First-principles data

[DFT-r2SCAN] ScZr₂NbZn₈ [#160]: formation energy relative to the convex hull = 30 meV/atom, cohesive energy = 3.12 eV/atom, density of states at the Fermi energy = 0.44 per eV per atom, bare linear specific-heat coefficient γ_b = 12.4 mJ/(mol K²), density = 7.25 g/cm^3
[DFT-r2SCAN] Mg₂Ni₅B₂As [#127]: formation energy relative to the convex hull = 110 meV/atom, cohesive energy = 4.51 eV/atom, density of states at the Fermi energy = 0.46 per eV per atom, bare linear specific-heat coefficient γ_b = 10.8 mJ/(mol K²), density = 6.61 g/cm^3
[DFT-r2SCAN] PuPt₄Au [#216]: formation energy relative to the convex hull = 0.0 meV/atom, cohesive energy = 5.59 eV/atom, density of states at the Fermi energy = 0.78 per eV per atom, bare linear specific-heat coefficient γ_b = 11.04 mJ/(mol K²), density = 18.89 g/cm^3, DFT+SOC formation energy = -0.679 eV/atom
[r2SCAN+rVV10] La₂GeS [#141]: formation energy relative to the convex hull = 0.0 meV/atom, cohesive energy = 5.66 eV/atom, density of states at the Fermi energy = 0.21 per eV per atom, bare linear specific-heat coefficient γ_b = 2.00 mJ/(mol K²), density = 5.67 g/cm^3
[DFT-r2SCAN] Y5Zn2 [C2/c]: formation energy relative to the convex hull = 57 meV/atom, cohesive energy = 3.54 eV/atom, density of states at the Fermi energy = 0.65 per eV per atom, bare linear specific-heat coefficient γ_b = 10.71 mJ/(mol K²), density = 4.88 g/cm^3
[DFT-r2SCAN] La₃CoNi [#12]: formation energy relative to the convex hull = 71 meV/atom, cohesive energy = 4.32 eV/atom, density of states at the Fermi energy = 0.84 per eV per atom, bare linear specific-heat coefficient γ_b = 9.90 mJ/(mol K²), density = 6.93 g/cm^3
[DFT-r2SCAN] TiNiAl₅ [#123]: formation energy relative to the convex hull = 34 meV/atom, cohesive energy = 4.35 eV/atom, density of states at the Fermi energy = 0.42 per eV per atom, bare linear specific-heat coefficient γ_b = 6.93 mJ/(mol K²), density = 3.77 g/cm^3
[DFT-r2SCAN] NiPdSb [#129]: formation energy relative to the convex hull = 47 meV/atom, cohesive energy = 4.03 eV/atom, density of states at the Fermi energy = 0.67 per eV per atom, bare linear specific-heat coefficient γ_b = 4.74 mJ/(mol K²), density = 9.75 g/cm^3, DFT+SOC formation energy = -0.259 eV/atom
[DFT-r2SCAN] ScZnAl₂ [#40]: formation energy relative to the convex hull = 47 meV/atom, cohesive energy = 3.57 eV/atom, density of states at the Fermi energy = 0.35 per eV per atom, bare linear specific-heat coefficient γ_b = 3.24 mJ/(mol K²), density = 4.06 g/cm^3
[DFT-r2SCAN] Y₆In₂C [#225]: formation energy relative to the convex hull = 16 meV/atom, cohesive energy = 4.66 eV/atom, density of states at the Fermi energy = 0.55 per eV per atom, bare linear specific-heat coefficient γ_b = 11.61 mJ/(mol K²), density = 5.45 g/cm^3
[DFT-r2SCAN] Co2Pd9Pt [P4/mmm]: formation energy relative to the convex hull = 31 meV/atom, cohesive energy = 4.35 eV/atom, density of states at the Fermi energy = 0.99 per eV per atom, bare linear specific-heat coefficient γ_b = 28.0 mJ/(mol K²), density = 12.12 g/cm^3, DFT+SOC formation energy = -0.009 eV/atom
[DFT-r2SCAN] Ca₂In₃Ga₂ [#12]: formation energy relative to the convex hull = 84 meV/atom, cohesive energy = 2.88 eV/atom, density of states at the Fermi energy = 0.45 per eV per atom, bare linear specific-heat coefficient γ_b = 7.42 mJ/(mol K²), density = 5.48 g/cm^3
[DFT-r2SCAN] Sr₂Pt₂Al₃ [#12]: formation energy relative to the convex hull = 19 meV/atom, cohesive energy = 4.57 eV/atom, density of states at the Fermi energy = 0.38 per eV per atom, bare linear specific-heat coefficient γ_b = 6.30 mJ/(mol K²), density = 6.90 g/cm^3, DFT+SOC formation energy = -0.883 eV/atom
[DFT-r2SCAN] CrCoIr₂ [#59]: formation energy relative to the convex hull = 51 meV/atom, cohesive energy = 5.75 eV/atom, density of states at the Fermi energy = 0.55 per eV per atom, bare linear specific-heat coefficient γ_b = 5.20 mJ/(mol K²), density = 15.8 g/cm^3, DFT+SOC formation energy = -0.137 eV/atom
[DFT-r2SCAN] SrScS2 [R-3m]: formation energy relative to the convex hull = 89 meV/atom, cohesive energy = 5.14 eV/atom, density of states at the Fermi energy = 0.45 per eV per atom, bare linear specific-heat coefficient γ_b = 4.24 mJ/(mol K²), density = 3.75 g/cm^3
[DFT-r2SCAN] La₂Pd₄AgSn₃ [#115]: formation energy relative to the convex hull = 26 meV/atom, cohesive energy = 4.46 eV/atom, density of states at the Fermi energy = 0.59 per eV per atom, bare linear specific-heat coefficient γ_b = 14.0 mJ/(mol K²), density = 8.65 g/cm^3, DFT+SOC formation energy = -0.762 eV/atom
[r2SCAN+rVV10] Sr₃Pd₂Bi₃ [#63]: formation energy relative to the convex hull = 7 meV/atom, cohesive energy = 3.67 eV/atom, density of states at the Fermi energy = 0.32 per eV per atom, bare linear specific-heat coefficient γ_b = 6.08 mJ/(mol K²), density = 8.03 g/cm^3, DFT+SOC formation energy = -0.856 eV/atom
[r2SCAN+rVV10] Cs3Ag2HgCl9 [P-3m1]: formation energy relative to the convex hull = 7 meV/atom, cohesive energy = 2.85 eV/atom, density of states at the Fermi energy = 0.22 per eV per atom, bare linear specific-heat coefficient γ_b = 7.8 mJ/(mol K²), density = 4.58 g/cm^3, DFT+SOC formation energy = -1.435 eV/atom
[DFT-r2SCAN] Ba₄Ag₃Zn [#25]: formation energy relative to the convex hull = 12 meV/atom, cohesive energy = 2.51 eV/atom, density of states at the Fermi energy = 0.79 per eV per atom, bare linear specific-heat coefficient γ_b = 14.80 mJ/(mol K²), density = 5.36 g/cm^3
[DFT-r2SCAN] Pd₃Pt₂In [#11]: formation energy relative to the convex hull = 23 meV/atom, cohesive energy = 4.67 eV/atom, density of states at the Fermi energy = 0.79 per eV per atom, bare linear specific-heat coefficient γ_b = 11.10 mJ/(mol K²), density = 14.52 g/cm^3, DFT+SOC formation energy = -0.313 eV/atom
[DFT-r2SCAN] Ca₃PdGa₃Sn₂ [#189]: formation energy relative to the convex hull = 70 meV/atom, cohesive energy = 3.45 eV/atom, density of states at the Fermi energy = 0.30 per eV per atom, bare linear specific-heat coefficient γ_b = 6.39 mJ/(mol K²), density = 5.48 g/cm^3, DFT+SOC formation energy = -0.627 eV/atom
[DFT-r2SCAN] Zr5Au3 [P4/mmm]: formation energy relative to the convex hull = 24 meV/atom, cohesive energy = 5.30 eV/atom, density of states at the Fermi energy = 0.60 per eV per atom, bare linear specific-heat coefficient γ_b = 11.28 mJ/(mol K²), density = 10.44 g/cm^3, DFT+SOC formation energy = -0.483 eV/atom
[DFT-r2SCAN] Mg₂HfPd₉ [#123]: formation energy relative to the convex hull = 10 meV/atom, cohesive energy = 4.50 eV/atom, density of states at the Fermi energy = 0.82 per eV per atom, bare linear specific-heat coefficient γ_b = 23.2 mJ/(mol K²), density = 10.63 g/cm^3, DFT+SOC formation energy = -0.609 eV/atom
[r2SCAN+rVV10] Sc₂HBr₃ [#12]: formation energy relative to the convex hull = 64 meV/atom, cohesive energy = 4.03 eV/atom, density of states at the Fermi energy = 0.26 per eV per atom, bare linear specific-heat coefficient γ_b = 3.60 mJ/(mol K²), density = 3.91 g/cm^3
[DFT-r2SCAN] Y4NS3 [Cmmm]: formation energy relative to the convex hull = 39 meV/atom, cohesive energy = 5.92 eV/atom, density of states at the Fermi energy = 0.33 per eV per atom, bare linear specific-heat coefficient γ_b = 6.32 mJ/(mol K²), density = 4.94 g/cm^3
[DFT-r2SCAN] Sc2Ir5GaSi2 [P4/mbm]: formation energy relative to the convex hull = 17 meV/atom, cohesive energy = 6.52 eV/atom, density of states at the Fermi energy = 0.28 per eV per atom, bare linear specific-heat coefficient γ_b = 6.5 mJ/(mol K²), density = 12.94 g/cm^3, DFT+SOC formation energy = -0.914 eV/atom
[DFT-r2SCAN] Mg₄AuIn₃ [#123]: formation energy relative to the convex hull = 15 meV/atom, cohesive energy = 2.44 eV/atom, density of states at the Fermi energy = 0.37 per eV per atom, bare linear specific-heat coefficient γ_b = 7.04 mJ/(mol K²), density = 6.17 g/cm^3, DFT+SOC formation energy = -0.258 eV/atom
[DFT-r2SCAN] Pd₄Cu₃In [#139]: formation energy relative to the convex hull = 0.0 meV/atom, cohesive energy = 4.11 eV/atom, density of states at the Fermi energy = 0.26 per eV per atom, bare linear specific-heat coefficient γ_b = 4.96 mJ/(mol K²), density = 10.68 g/cm^3
[DFT-r2SCAN] YSc4S6 [Cmcm]: formation energy relative to the convex hull = 23 meV/atom, cohesive energy = 5.67 eV/atom, density of states at the Fermi energy = 0.34 per eV per atom, bare linear specific-heat coefficient γ_b = 8.8 mJ/(mol K²), density = 3.62 g/cm^3
[DFT-r2SCAN] Nb₂Ru₆B [#225]: formation energy relative to the convex hull = 6 meV/atom, cohesive energy = 6.64 eV/atom, density of states at the Fermi energy = 0.67 per eV per atom, bare linear specific-heat coefficient γ_b = 14.13 mJ/(mol K²), density = 10.81 g/cm^3
[DFT-r2SCAN] AlRhO₂ [#166]: formation energy relative to the convex hull = 95 meV/atom, cohesive energy = 5.84 eV/atom, density of states at the Fermi energy = 0.48 per eV per atom, bare linear specific-heat coefficient γ_b = 4.52 mJ/(mol K²), density = 6.68 g/cm^3
[DFT-r2SCAN] Ti₂GeSi [#38]: formation energy relative to the convex hull = 34 meV/atom, cohesive energy = 5.17 eV/atom, density of states at the Fermi energy = 0.31 per eV per atom, bare linear specific-heat coefficient γ_b = 2.88 mJ/(mol K²), density = 5.32 g/cm^3